| Formula | Symmetry | Theory | Result |
|---|---|---|---|
| FeCo₄ | No. 87 | DFT-r2SCAN | magnetic moment 10.03 μB/formula unit |
| CdIn₂SiO₆ | No. 36 | DFT-r2SCAN | total spin moment per formula unit 0.00 μB |
| Nb₂Te₃ | No. 12 | r2SCAN+rVV10 | total spin moment 0.00 μB/formula unit |
| Ti2V | I4/mmm | DFT-r2SCAN | total spin moment per formula unit 0.00 μB |
| Ba₂CuTeO₆ | No. 36 | r2SCAN+U | magnetic moment 0.00 μB per formula unit |
| Rb₂Zn₃F₈ | No. 166 | r2SCAN+rVV10 | net moment per formula unit 0.00 μB |
| AlMoReO₈ | No. 2 | DFT-r2SCAN | magnetic moment per formula unit 0.00 μB |
| Ni₂₃Ge₆Se₄ | No. 21 | r2SCAN+rVV10 | magnetic moment per formula unit 0.00 μB |